At the PBEsol+DMFT level, Ru4Al3In9 (P1) shows a γ$_{el}$ of 1.42 mJ/(mol K²).
At the PBEsol+DMFT level, NbMo$_2$Se$_2$Te$_4$ (P3m1) (-4.5% biaxial strain in the (0001) plane) shows a γ$_{el}$ of 10.395 mJ/(mol K²).
At the PBEsol+DMFT level, the (10-10) surface of Co5Pd (P-3m1) (4.4 Å film) shows a γ$_{el}$ of 207.42 mJ/(mol K²).
At the PBEsol+DMFT level, Ta$_4$Nb$_5$ (P$\bar{3}$m1) shows a γ$_{el}$ of 32.238 mJ/(mol K²).
According to PBEsol+DMFT, VSiSb (P4/nmm) has a γ$_{el}$ of 2.349 mJ/(mol K²).
According to PBEsol+DMFT, ruthenium monosilicide (RuSi) (P4/nmm) has a γ$_{el}$ of 2.580 mJ/(mol K²).
According to PBEsol+DMFT, PtRu$_2$NiGe$_4$ (Pm) has a γ$_{el}$ of 3.720 mJ/(mol K²).
According to PBEsol+DMFT, MgNi$_6$As$_4$ (P$\bar{6}$m2) has a γ$_{el}$ of 16.02 mJ/(mol K²).
According to PBEsol+DMFT, Fe2C (Pbcm) has a γ$_{el}$ of 35.61 mJ/(mol K²).
According to PBEsol+DMFT, SrNiGa6 (P4/mmm) has a γ$_{el}$ of 5.160 mJ/(mol K²).
According to PBEsol+DMFT, PtPdNi$_2$Si$_2$ (P4mm) has a γ$_{el}$ of 2.082 mJ/(mol K²).
At the PBEsol+DMFT level, RuCo$_2$ (Immm) shows a γ$_{el}$ of 11.739 mJ/(mol K²).
At the PBEsol+DMFT level, NbMoN2 (P-6m2) shows a γ$_{el}$ of 5.408 mJ/(mol K²).
According to PBEsol+DMFT, CoNi$_5$ (Cmmm) has a γ$_{el}$ of 142.32 mJ/(mol K²).
According to PBEsol+DMFT, nickel dioxide (NiO2) (I4$_1$/amd) has a γ$_{el}$ of 1.212 mJ/(mol K²).
At the PBEsol+DMFT level, RhPd$_4$Zn$_5$ (P4/mmm) (+3% uniaxial strain along [001], other dimensions held) shows a γ$_{el}$ of 8.09 mJ/(mol K²).
According to PBEsol+DMFT, BaAgNiAl$_5$ (C2/m) has a γ$_{el}$ of 6.216 mJ/(mol K²).
At the PBEsol+DMFT level, B1 vanadium carbide (VC) shows a γ$_{el}$ of 3.036 mJ/(mol K²). Measurements on it find a Sommerfeld coefficient of 3.14 mJ/(mol K²) (nearly stoichiometric, composition closest to 1:1).
At the PBEsol+DMFT level, LaPd$_2$GeSi (I4mm) shows a γ$_{el}$ of 5.250 mJ/(mol K²).
At the PBEsol+DMFT level, SiCoGe (Pnma) (-1% uniaxial strain along [010]) shows a γ$_{el}$ of 4.830 mJ/(mol K²).
According to PBEsol+DMFT, TiCo$_4$Ir (F$\bar{4}$3m) has a γ$_{el}$ of 94.74 mJ/(mol K²).
According to PBEsol+DMFT, TiAl4 (I4/m) has a γ$_{el}$ of 9.555 mJ/(mol K²).
At the PBEsol+DMFT level, Ta$_3$Mo (P2$_1$/m) shows a γ$_{el}$ of 8.952 mJ/(mol K²).
According to PBEsol+DMFT, LaRu (P6$_3$/mmc) has a γ$_{el}$ of 2.222 mJ/(mol K²).